Computed values

ordered NbSe$_{0.5}$S$_{0.5}$ (Cm) | r2SCAN | volume of the unit cell: 537.0 Å³ | number of atoms in the cell: 32
BaIn2Sb (P4mm) | r2SCAN+D3(BJ) | volume of the unit cell: 132.8 Å³ | number of atoms in the cell: 4 | volume per atom: 33.21 Å³
magnesium iridium oxide Mg$_3$IrO$_5$ (P-1) | r2SCAN | volume of the unit cell: 381.6 Å³ | number of formula units Z: 4 | volume per atom: 10.60 Å³
Sc2Ni2Sn (Immm) | r2SCAN | volume of the unit cell (Z = 2): 171.1 Å³ | volume per atom: 17.11 Å³
CoNi12Au3 (P4/mmm) | HSE06 (remark: doubtful: the cell isn't fully relaxed) | volume of the unit cell: 206.2 Å³ | number of formula units Z: 1 | volume per atom: 12.88 Å³
In$_4$CsAs$_3$Se$_2$ (C2/c) | r2SCAN+rVV10 | volume of the unit cell: 4997 Å³ | number of atoms in the cell: 160
K2Pb2O3 (I213) | r2SCAN | volume of the unit cell: 603.4 Å³ | number of atoms in the cell: 28
Au$_3$Cu$_3$Sn$_2$ intermetallic (Amm2) | PET-OMAD-S (machine-learned potential) | volume of the unit cell: 265.0 Å³ | number of atoms in the cell: 16
HfAu$_2$ intermetallic (I4/mmm) | WC | volume of the unit cell (Z = 2): 108.1 Å³ | volume per atom: 18.01 Å³
KVO$_2$(SO$_4$)·3H$_2$O (P2$_1$) | r2SCAN | volume of the unit cell (36 atoms): 374.4 Å³ | volume per atom: 10.40 Å³
LiMg$_3$Pt$_4$ intermetallic (P4/mmm) | r2SCAN | volume of the unit cell (8 atoms): 119.2 Å³
Cu2NiMn3O8 (Cm) | r2SCAN+U | volume of the unit cell (Z = 2): 291.2 Å³ | volume per atom: 10.40 Å³
sodium lithium copper arsenide NaLi$_4$CuAs$_2$ (R3m) | r2SCAN | volume of the unit cell (hexagonal axes, 24 atoms): 351.4 Å³
In$_4$AlAs$_2$Sb$_3$ (Cm) | r2SCAN | volume of the unit cell: 624.0 Å³ | number of formula units Z: 2
ordered Ga$_{0.75}$Al$_{0.25}$As$_{0.25}$Sb$_{0.75}$ (Cm) | HSE06 | volume of the unit cell (16 atoms): 439.0 Å³ | volume per atom: 27.44 Å³
RuCuAl4 (P4/mcc) | PET-MAD-S 1.6 (machine-learned potential) (remark: doubtful) | volume of the unit cell: 197.2 Å³ | number of formula units Z: 2 | volume per atom: 16.44 Å³